First-principles data

We ran r2SCAN on orthorhombic Sr2Pd3Au4 (Fmmm, orthorhombic) and found that its interband ε2 (0.5 eV) is 17, its interband ε2 (0.75 eV) is 27, its interband ε2 (1 eV) is 30, its interband ε2 (1.25 eV) is 28, its interband ε2 (1.5 eV) is 28 and its interband ε2 (2 eV) is 19. We ran r2SCAN on tetragonal ordered Ta0.5Nb0.5Ir (P4/mmm, tetragonal) and found that its interband ε2 (0.5 eV) is 34, its interband ε2 (0.75 eV) is 21, its interband ε2 (1 eV) is 12, its interband ε2 (1.25 eV) is 5.6, its interband ε2 (1.5 eV) is 5.4 and its interband ε2 (2 eV) is 18. We ran r2SCAN on La2PdCu5 (Cmcm) and found that its interband ε2 (0.5 eV) is 94, its interband ε2 (0.75 eV) is 58, its interband ε2 (1 eV) is 39, its interband ε2 (1.25 eV) is 28, its interband ε2 (1.5 eV) is 20 and its interband ε2 (2 eV) is 13. We ran r2SCAN on monoclinic Sc6SnSe5 (C2/m, monoclinic) and found that its interband ε2 (0.5 eV) is 20, its interband ε2 (0.75 eV) is 6.1, its interband ε2 (1 eV) is 3.6, its interband ε2 (1.25 eV) is 3.3, its interband ε2 (1.5 eV) is 4.7 and its interband ε2 (2 eV) is 9.6. When monoclinic Ir3Te2Se4 (C2/m, monoclinic) is calculated with r2SCAN, the interband ε2 (3 eV) is 21 and the interband ε2 (5 eV) is 9.1. When hexagonal Zr6NiBi2 (P-62m, hexagonal) is calculated with r2SCAN, the interband ε2 (0.5 eV) is 37, the interband ε2 (0.75 eV) is 34, the interband ε2 (1 eV) is 30, the interband ε2 (1.25 eV) is 32, the interband ε2 (1.5 eV) is 29 and the interband ε2 (2 eV) is 20. We ran r2SCAN on orthorhombic Pd2Ge (Pnma, orthorhombic) and found that its interband ε2 (0.5 eV) is 31, its interband ε2 (0.75 eV) is 25, its interband ε2 (1 eV) is 25, its interband ε2 (1.25 eV) is 26, its interband ε2 (1.5 eV) is 27 and its interband ε2 (2 eV) is 22. We ran r²SCAN+rVV10 on Ti5P2Te4 (R-3m) and found that its interband ε2 (3 eV) is 13 and its interband ε2 (5 eV) is 8.9. When tetragonal Ta2Pt9Al (P4/mmm, tetragonal) is calculated with r2SCAN, the interband ε2 (3 eV) is 31 and the interband ε2 (5 eV) is 9.2. We ran r2SCAN on tetragonal Co2FeAl (P4/mmm, tetragonal) and found that its interband ε2 (3 eV) is 17 and its interband ε2 (5 eV) is 6.5. We ran r2SCAN on Pd6SnSbTe (I4mm) and found that its interband ε2 (3 eV) is 7.6 and its interband ε2 (5 eV) is 5.6. When tetragonal SnAs (tin arsenide) (I4mm, tetragonal) is calculated with r²SCAN+rVV10, the interband ε2 (3 eV) is 19 and the interband ε2 (5 eV) is 7.9. When Y4AgZn3 (R-3m) is calculated with r2SCAN, the interband ε2 (3 eV) is 11 and the interband ε2 (5 eV) is 3.7. When monoclinic Y4AuPTe2 (P2/m, monoclinic) is calculated with r²SCAN+rVV10, the interband ε2 (0.5 eV) is 47, the interband ε2 (0.75 eV) is 28, the interband ε2 (1 eV) is 17, the interband ε2 (1.25 eV) is 11, the interband ε2 (1.5 eV) is 6.8 and the interband ε2 (2 eV) is 4.3. We ran r2SCAN on monoclinic YMg3Pt (P2_1/m, monoclinic) and found that its interband ε2 (3 eV) is 8.2 and its interband ε2 (5 eV) is 4.4. We ran r2SCAN on monoclinic Ag5SF2 (Cm, monoclinic) and found that its interband ε2 (3 eV) is 6.8 and its interband ε2 (5 eV) is 3.8.